compound; space group; theory; result
rhombohedral Ba7Al10; R-3m, no. 166; r²SCAN; bulk modulus B0 32 GPa
Au12Zn6Ge; R-3; r²SCAN; DOS at EF with SOC 0.27 per eV per atom
cubic Nb2CrMn; Fm-3m, no. 225; r²SCAN; "fractional change in magnetic moment per fractional change in volume 5.61; bulk modulus B 202 GPa"
triclinic Tb4Ti3O12; P-1, no. 2; r²SCAN; atomic volume 11 Å3/atom